formula, symmetry, functional, result
SiSe2F5, C2/m, HSE06+D3(BJ), cell volume 250.9 Å³; number of formula units Z 2; volume per atom 15.68 Å³
Ta2VN3, P-6, PBE, cell volume 65.04 Å³; number of formula units Z 1
AuPS2, Pm, optB88-vdW, cell volume 90.46 Å³; number of formula units Z 1; volume per atom 22.61 Å³
LaSn5, Pmma, r²SCAN+rVV10, cell volume 683.0 Å³; number of atoms in the cell 24
SrMn3O4, Pmmm, r²SCAN+U, cell volume 100.2 Å³; number of atoms in the cell 8
TaPdNi2, P4/mmm, PBEsol, cell volume (Z = 1) 52.18 Å³; volume per atom 13.04 Å³
cubic antiperovskite rubidium auride oxide, -, r2SCAN, cell volume 169.7 Å³; number of atoms in the cell 5
C40 tantalum disilicide, P6422, HSE06+D3, cell volume (Z = 3) 124.1 Å³; volume per atom 13.79 Å³
strontium bromide (SrBr2), Pmn21, r2SCAN, cell volume 208.0 Å³; number of atoms in the cell 6
Ti2Pt2Pd2InAl, P-4m2, PBEsol, cell volume 123.9 Å³; number of formula units Z 1; volume per atom 15.49 Å³
Ba3Sr2CdO6, Pmmm, PBEsol, cell volume (Z = 1) 219.3 Å³
V3Mo, Immm, r2SCAN, cell volume (Z = 2) 110.5 Å³